Simulation summary

Pt8Zn (I4/mmm) | DFT-r2SCAN | crystal density: 19.93 g/cm3 | decomposition energy (negative if stable): 10 meV/atom | cohesive energy per atom: 5.39 eV atom⁻¹ | density of states at the Fermi energy: 0.86 per eV per atom
In3Ga3AlAs7 (R3m) | DFT-r2SCAN | crystal density: 5.205 g/cm3 | average nearest-neighbor distance: 2.491 angstrom | lattice parameter a: 4.141 angstrom | lattice parameter c: 71.23 angstrom | avg. NN distance at the As site (4 neighbors): 2.540 angstrom
79HfO2–21ZrO2 glass (mol%) | r2SCAN+rVV10 (remark: a learned potential made the glass) | mass per unit volume: 8.563 g/cm3 | tensile modulus: 149.203 GPa | average cation CN: 6.467 | average distance between bonded atoms: 2.116 angstrom | energy of formation: -3.708 eV atom⁻¹
FeGe2In3La3 (P-62m) | DFT-r2SCAN | crystal density: 7.16 g/cm3
CoCuLa2O6 (R-3) | r2SCAN+U | crystal density: 7.08 g/cm3
Ce3EuErN5 (R3m) | DFT-r2SCAN | crystal density: 8.46 g/cm3 | decomposition energy (negative if stable): 18 meV/atom | density of states at the Fermi energy: 0.69 per eV per atom
GaGe5Mn6Zr (P-6m2) | DFT-r2SCAN | crystal density: 7.68 g/cm3 | decomposition energy (negative if stable): 27 meV/atom | cohesive energy per atom: 3.91 eV atom⁻¹ | density of states at the Fermi energy: 0.23 per eV per atom
Sr2IrO3 (Immm) | DFT-r2SCAN | crystal density: 7.59 g/cm3 | decomposition energy (negative if stable): 97 meV/atom | cohesive energy per atom: 5.40 eV atom⁻¹ | density of states at the Fermi energy: 0.25 per eV per atom